DFT results

Be12Ta (I4/mmm) by PET-OMat-S (machine-learned potential) -> volume of the unit cell 224.6 Å³, number of atoms in the cell 26
stannite copper cadmium germanium selenide (I-42m) by r²SCAN+rVV10 -> volume of the unit cell (Z = 2) 364.0 Å³
tetragonal Cs₅Cd₂As₃ (I4/mmm) by DFT (LDA) -> volume of the unit cell 658.2 Å³, number of formula units Z 2
tetragonal titanium orthosilicate (P-42₁m) by DFT (LDA) -> volume of the unit cell 106.0 Å³, number of atoms in the cell 12
tetragonal PZT 50/50 (P4mm) by SevenNet-l3i5 (machine-learned potential) -> volume of the unit cell (10 atoms) 143.5 Å³, volume per atom 14.35 Å³
tetragonal Mg₇Zn₃Ni₅O₁₅ (I4mm) by DFT-HSE06 -> volume of the unit cell 557.4 Å³, number of atoms in the cell 60
triclinic YNb₂O₅N (P1) by DFT-r2SCAN -> volume of the unit cell 443.2 Å³, number of formula units Z 4, volume per atom 12.31 Å³
Ru2CoPdSi8 (R3m) by SevenNet-l3i5 (machine-learned potential) -> volume of the unit cell (hexagonal axes) 526.4 Å³, number of formula units Z 3
SrTaF7 (P21/m) by DFT-r2SCAN -> volume of the unit cell (18 atoms) 235.6 Å³
monoclinic Li₂LaSbTe₃S (Pm) by DFT-r2SCAN -> volume of the unit cell (Z = 1) 230.0 Å³
orthorhombic Cu₂PtNiAl₄ (Pmmm) by r²SCAN+rVV10 -> volume of the unit cell (Z = 1) 103.4 Å³
trigonal Mg₅ZnSTe₅ (P3m1) by PET-OMAD-S (machine-learned potential) -> volume of the unit cell 365.4 Å³, number of formula units Z 1, volume per atom 30.45 Å³
orthorhombic Na₂LiBa₃SbBi₂ (Amm2) by DFT-PBEsol -> volume of the unit cell 617.9 Å³, number of formula units Z 2
cubic NaAc₃GeTe₃ (I4₁32) by r²SCAN+rVV10 -> volume of the unit cell (64 atoms) 2322 Å³
Ni3Cu3Sn2 (R-3m) by DFT-PBE -> volume of the unit cell (hexagonal axes) 330.9 Å³, number of atoms in the cell 24, volume per atom 13.79 Å³
rhombohedral AlInO₃ (R-3c) by SevenNet-0 (machine-learned potential) -> volume of the unit cell (hexagonal axes, Z = 6) 309.9 Å³
monoclinic GeSiO₄ (P2₁/c) by rigid-ion Morse (force field) -> volume of the unit cell 106.5 Å³, number of formula units Z 2, volume per atom 8.876 Å³
cubic HfFeCoGa (F-43m) by PET-OMat-S (machine-learned potential) -> volume of the unit cell (Z = 4) 216.5 Å³
cubic TaNiGa (F-43m) by SevenNet-l3i5 (machine-learned potential) -> volume of the unit cell 187.8 Å³, number of formula units Z 4, volume per atom 15.65 Å³
hexagonal WVTiC₃ (P-6) by PET-OMat-S (machine-learned potential) -> volume of the unit cell 60.73 Å³, number of atoms in the cell 6, volume per atom 10.12 Å³
tetragonal CrRh₉Pt₂ (P4/mmm) by DFT-r2SCAN -> volume of the unit cell (Z = 1) 166.9 Å³
monoclinic CrRu₆Ir₂ (C2/m) by DFT-r2SCAN -> volume of the unit cell 245.3 Å³, number of atoms in the cell 18
cubic MgPtTe (F-43m) by DFT-r2SCAN -> volume of the unit cell 256.6 Å³, number of formula units Z 4, volume per atom 21.38 Å³
cubic CrCo₃ (Pm-3m) by DFT-r2SCAN (remark: doubtful) -> volume of the unit cell (4 atoms) 43.32 Å³